First-principles data

La4Sb2AsSe (P2/m, No. 10) by r²SCAN+rVV10 → E_hull 17 meV/atom, cohesive energy 5.34 eV per atom, DOS at EF 0.28 per eV per atom, bare Sommerfeld coefficient 5.36 mJ/(mol K²), density 6.24 g/cm³, formation enthalpy with spin-orbit coupling -1.804 eV per atom
Li2YbNb2O7 (Imm2, No. 44) by r2SCAN → E_hull 52 meV/atom, cohesive energy 6.05 eV per atom, DOS at EF 0.45 per eV per atom, bare Sommerfeld coefficient 12.7 mJ/(mol K²), density 5.73 g/cm³, formation enthalpy with spin-orbit coupling -2.892 eV per atom
ZrAl4C4 (P-3m1, No. 164) by r2SCAN → E_hull 18 meV/atom, cohesive energy 6.01 eV per atom, DOS at EF 0.14 per eV per atom, bare Sommerfeld coefficient 2.88 mJ/(mol K²), density 3.86 g/cm³
Ag2In5 (I4/mmm, No. 139) by r2SCAN → E_hull 70 meV/atom, cohesive energy 2.52 eV per atom, DOS at EF 0.38 per eV per atom, bare Sommerfeld coefficient 6.23 mJ/(mol K²), density 8.03 g/cm³
CaLa2Ni (Cmcm) by r2SCAN → E_hull 60 meV/atom, cohesive energy 3.75 eV per atom, DOS at EF 0.80 per eV per atom, bare Sommerfeld coefficient 7.56 mJ/(mol K²), density 5.17 g/cm³
RbK2Cu2Cl7 (I4/mmm, No. 139) by r²SCAN+rVV10 → E_hull 14 meV/atom, cohesive energy 3.24 eV per atom, DOS at EF 0.20 per eV per atom, bare Sommerfeld coefficient 5.6 mJ/(mol K²), density 3.12 g/cm³
YNiRu2C (P4/mmm, No. 123) by r2SCAN → E_hull 72 meV/atom, cohesive energy 6.01 eV per atom, DOS at EF 0.32 per eV per atom, bare Sommerfeld coefficient 3.75 mJ/(mol K²), density 8.86 g/cm³
BaRhAs (P213, No. 198) by r²SCAN+rVV10 → E_hull 0.0 meV/atom, cohesive energy 4.73 eV per atom, DOS at EF 0.26 per eV per atom, bare Sommerfeld coefficient 1.86 mJ/(mol K²), density 7.09 g/cm³
K2BaAcF8 (I-4m2) by r2SCAN → E_hull 78 meV/atom, cohesive energy 4.70 eV per atom, DOS at EF 1.30 per eV per atom, bare Sommerfeld coefficient 36.7 mJ/(mol K²), density 4.32 g/cm³, formation enthalpy with spin-orbit coupling -3.514 eV per atom
YMg2Co (Cmcm, No. 63) by r2SCAN → E_hull 96 meV/atom, cohesive energy 3.08 eV per atom, DOS at EF 0.42 per eV per atom, bare Sommerfeld coefficient 3.96 mJ/(mol K²), density 3.87 g/cm³
Ca5ScIn6 (Immm) by r2SCAN → E_hull 22 meV/atom, cohesive energy 2.96 eV per atom, DOS at EF 0.45 per eV per atom, bare Sommerfeld coefficient 12.6 mJ/(mol K²), density 4.76 g/cm³
Cs2SrZn3F12 (R-3m, No. 166) by r2SCAN → E_hull 25 meV/atom, cohesive energy 3.72 eV per atom, DOS at EF 0.25 per eV per atom, bare Sommerfeld coefficient 10.6 mJ/(mol K²), density 4.44 g/cm³
Mn2AgAu6 (C2/m, No. 12) by r2SCAN → E_hull 41 meV/atom, cohesive energy 3.50 eV per atom, DOS at EF 0.29 per eV per atom, bare Sommerfeld coefficient 6.21 mJ/(mol K²), density 15.17 g/cm³, formation enthalpy with spin-orbit coupling -0.189 eV per atom
ScCo2NiB (P4/mmm, No. 123) by r2SCAN → E_hull 86 meV/atom, cohesive energy 5.21 eV per atom, DOS at EF 0.13 per eV per atom, bare Sommerfeld coefficient 1.50 mJ/(mol K²), density 6.65 g/cm³
Cu2Zn (Cmcm, No. 63) by r2SCAN → E_hull 5 meV/atom, cohesive energy 3.17 eV per atom, DOS at EF 0.25 per eV per atom, bare Sommerfeld coefficient 1.80 mJ/(mol K²), density 8.83 g/cm³
ScTiSi (P-62m, No. 189) by r2SCAN → E_hull 65 meV/atom, cohesive energy 5.13 eV per atom, DOS at EF 0.74 per eV per atom, bare Sommerfeld coefficient 5.25 mJ/(mol K²), density 3.73 g/cm³
BaFeB (P4/nmm, No. 129) by r²SCAN+rVV10 → E_hull 193 meV/atom, cohesive energy 4.52 eV per atom, DOS at EF 0.61 per eV per atom, bare Sommerfeld coefficient 4.35 mJ/(mol K²), density 5.11 g/cm³
Pd5Pt4 (I4/mmm, No. 139) by r2SCAN → E_hull 52 meV/atom, cohesive energy 4.79 eV per atom, DOS at EF 1.41 per eV per atom, bare Sommerfeld coefficient 29.88 mJ/(mol K²), density 15.91 g/cm³, formation enthalpy with spin-orbit coupling 0.013 eV per atom
Cs4KHg3F12 (Im-3m) by r2SCAN → E_hull 0.0 meV/atom, cohesive energy 3.07 eV per atom, DOS at EF 0.30 per eV per atom, bare Sommerfeld coefficient 14.0 mJ/(mol K²), density 5.84 g/cm³, formation enthalpy with spin-orbit coupling -2.296 eV per atom
Rh6CuIn5 (Cmmm, No. 65) by r2SCAN → E_hull 0.0 meV/atom, cohesive energy 4.49 eV per atom, DOS at EF 0.21 per eV per atom, bare Sommerfeld coefficient 5.9 mJ/(mol K²), density 10.98 g/cm³
La3Ga2Si (Pnma, No. 62) by r2SCAN → E_hull 80 meV/atom, cohesive energy 4.36 eV per atom, DOS at EF 0.58 per eV per atom, bare Sommerfeld coefficient 8.28 mJ/(mol K²), density 5.78 g/cm³
Y3CoTe (P21/m, No. 11) by r²SCAN+rVV10 → E_hull 30 meV/atom, cohesive energy 4.78 eV per atom, DOS at EF 0.53 per eV per atom, bare Sommerfeld coefficient 6.20 mJ/(mol K²), density 5.79 g/cm³, formation enthalpy with spin-orbit coupling -0.676 eV per atom
MnNiGe (P4/nmm, No. 129) by r2SCAN → E_hull 43 meV/atom, cohesive energy 4.21 eV per atom, DOS at EF 0.28 per eV per atom, bare Sommerfeld coefficient 1.98 mJ/(mol K²), density 7.66 g/cm³
HfNbN (P4/nmm) by r2SCAN → E_hull 45 meV/atom, cohesive energy 7.09 eV per atom, DOS at EF 0.49 per eV per atom, bare Sommerfeld coefficient 3.42 mJ/(mol K²), density 11.24 g/cm³, formation enthalpy with spin-orbit coupling -1.230 eV per atom